| Formula | Symmetry | System | Functional | Remark | Result |
|---|---|---|---|---|---|
| Ge₃S₄Se₂ | P3m1 | - | HSE06+D3(BJ) | - | lowest optical phonon at the zone centre (negative if imaginary) 27.24 cm⁻¹ |
| CaAgZnGe2 | I-4m2 | - | r2SCAN | - | electrons per atom (filled shells, Ag 4d) 9.8; band centre from the Fermi level (filled shells, Ag 4d) -5.55 eV; electrons per atom (filled shells, Zn 3d) 10; band centre from the Fermi level (filled shells, Zn 3d) -7.81 eV; electrons per atom (filled shells, Ge 4s) 1.6; band centre from the Fermi level (filled shells, Ge 4s) -9.05 eV |
| NaLiSrSiO4 | I-4 | -3% biaxial strain in the (001) plane, other dimensions held | r2SCAN | without LO-TO splitting | highest zone-center phonon 914 cm⁻¹ |
| MgGa₂SnN₄ | I-42m | - | PBEsol | - | lowest optical phonon at the zone centre (negative if imaginary) 169.6 cm⁻¹ |
| ZnSbF₇ | Imma | - | r2SCAN | - | strongest infrared line 586 cm-1; strongest infrared line's intensity 457 km/mol; total infrared intensity 1699 km/mol; highest polar longitudinal frequency 730 cm-1 |
| layered perovskite strontium orthotitanate | - | Al_Ti center | r2SCAN with HSE06 band edges | further charges may be stable | unpaired electrons (charge 0) 1; unpaired electrons (charge -1) 0.00 |
| La₅RuGa₂ | Pbam | - | r2SCAN | - | resistivity times mean free path along worst axis 30.8 ×10⁻¹⁶ Ω m² |
| MnSiF6 | R-3 | - | HSE06 | - | calculated band gap 6.92 eV |
| Bi₄V₂O₁₁ | Cm | hole carriers | HSE06 with spin–orbit coupling | - | Seebeck coefficient at 600 K (doping 1e+18 per cm³) 675 μV/K; Seebeck coefficient at 600 K (doping 1e+19 per cm³) 477 μV/K; Seebeck coefficient at 600 K (doping 1e+20 per cm³) 281 μV/K; Seebeck coefficient at 600 K (doping 1e+21 per cm³) 103 μV/K |
| ZrNi4Pt | F-43m | - | r2SCAN | - | calculated band gap 0.00 eV |
| cubic VN(100) on a cubic AlP(100) substrate | - | - | r2SCAN+rVV10 | - | shortest distance across 1.87 Å; interface dipole -1.38 eV |
| BaTi2O5 | C2/m | - | r2SCAN shifted to the HSE06 gap | - | refractive index at long wavelengths 2.18; electronic permittivity 4.75; refractive index at 589 nm 2.25; birefringence at long wavelengths 0.029; birefringence at 589 nm 0.046; Abbe number 22 |